Calculated properties

## Mg3CdO4 in Pmn2_1
r²SCAN results
spontaneous polarization: 74.1 μC cm⁻²
upper bound on the polarization switching barrier: 27.5 meV per atom
upper bound on the polar well depth: -5.5 meV per atom
upper bound on the theoretical polarization switching field: 17.0 MV/cm
nonpolar reference energy per atom above the polar state: 11.1 meV per atom

## Rb2LiCrH6 in P-3m1
PBEsol+SOC results
net spin moment: 0.3 μ_B/atom